At the vdW-DF-cx level, TaIrGe (P-6m2, no. 187) shows a volume of the conventional unit cell of 46.12 Å³ and a number of atoms in the cell of 3.

According to r²SCAN, HfPt5Si (P4/mmm) has a volume of the conventional unit cell of 110.6 Å³ and a number of atoms in the cell of 7.

According to r²SCAN, LaAl4 (I4/mmm) has a volume of the conventional unit cell of 212.0 Å³ and a number of atoms in the cell of 10.

At the LDA level, YAgGe (P63mc) shows a volume of the conventional unit cell of 118.2 Å³ and a number of formula units Z of 2.

At the r²SCAN+U level, PuVF6 (P-1, no. 2) shows a volume of the conventional unit cell (Z = 1) of 110.2 Å³ and a volume per atom of 13.78 Å³.

According to r²SCAN, Co6ZnGaSi4 (P6/mmm, no. 191) (remark: doubtful) has a volume of the conventional unit cell (Z = 1) of 152.5 Å³.

At the r²SCAN level, Na2LiRhH6 (Fm-3m, no. 225) shows a volume of the conventional unit cell of 373.9 Å³, a number of formula units Z of 4 and a volume per atom of 9.347 Å³.

At the r²SCAN+rVV10 level, AuSnF3 (P21/m) shows a volume of the conventional unit cell (Z = 8) of 601.2 Å³.

At the rigid-ion Morse (force field) level, MgZn3O4 (P-43m, no. 215) shows a volume of the conventional unit cell (8 atoms) of 94.14 Å³ and a volume per atom of 11.77 Å³.

At the r²SCAN level, SnGe (P63mc, no. 186) shows a volume of the conventional unit cell of 115.0 Å³, a number of atoms in the cell of 4 and a volume per atom of 28.74 Å³.

According to LDA, open-framework Si (Si24) (Cmcm) has a volume of the conventional unit cell (24 atoms) of 509.7 Å³.

At the r²SCAN level, SrMnNiP2 (I-4m2) shows a volume of the conventional unit cell (10 atoms) of 179.2 Å³.